compound; space group; case; functional; result; observed
CaH2; Fm-3m; -; DFT-LDA; formation energy per atom -0.68 eV per atom; CaH2 (Pnma): formation enthalpy = -181.5 kJ/mol (single crystal, 298 K)
Zn2Cu; P4/nmm; -2.4% biaxial strain in the (001) plane; r2SCAN meta-GGA; strain perpendicular to the (001) plane 5.019 %; -
VW7; P4/mmm; -; DFT (PBEsol); volume 15.3 Å³/atom; -
CsSbS2; P21/c; conduction electrons; HSE06 + SOC; "S at carrier concentration 1e+18 cm⁻³ and T = 900 K -640 μV/K; S at carrier concentration 1e+19 cm⁻³ and T = 900 K -441 μV/K; S at carrier concentration 1e+20 cm⁻³ and T = 900 K -243 μV/K; S at carrier concentration 1e+21 cm⁻³ and T = 900 K -58 μV/K"; -